Calculated properties

We ran HSE06 on Ge5Te6 (P-31c) (temperature: 300) and found that its 4ph share of the total scattering rate of heat-carrying phonons at 300 K (HSE06 phonon BTE) is 14.2 % and its Λ at κ_cum/κL = 0.5 (HSE06 phonon BTE, 300 K) is 6.9 nm.